Calculated properties

r²SCAN gives monoclinic BaPdAg in C2/m, No. 12 an average atomic basin volume of barium from Bader analysis of 28.1 Å^3, an average atomic basin volume of palladium from Bader analysis of 24.9 Å^3 and an average atomic basin volume of silver from Bader analysis of 27.7 Å^3.